Computed values

compound & symmetry & theory & remark & result \\
\hline
CaCrLaO6Ti & Pc, No. 7 & r2SCAN+U and HSE06 & signs depend on the cell's orientation & piezoelectric constant d31 -0.7 pC/N; piezoelectric constant d32 0.6 pC/N; piezoelectric constant d33 0.4 pC/N; piezoelectric constant d35 0.0 pC/N \\
MnNiO12V4 & C2, No. 5 & r2SCAN+U and HSE06 & signs depend on the cell's orientation & piezoelectric constant d34 3.0 pC/N; piezoelectric constant d36 -0.5 pC/N \\
monoclinic Bi4O12Ti3 & - & r²SCAN & signs depend on the cell's orientation & piezoelectric constant d31 4.8 pC/N; piezoelectric constant d32 -17.5 pC/N; piezoelectric constant d33 -33.2 pC/N; piezoelectric constant d35 4.6 pC/N \\
CrMoO6V2 & R3, No. 146 & r2SCAN+U and HSE06 & signs depend on the cell's orientation & piezoelectric constant d11 -1.0 pC/N; piezoelectric constant d14 -2.1 pC/N; piezoelectric constant d15 -2.0 pC/N; piezoelectric constant d22 0.3 pC/N; piezoelectric constant d31 1.0 pC/N; piezoelectric constant d33 0.4 pC/N \\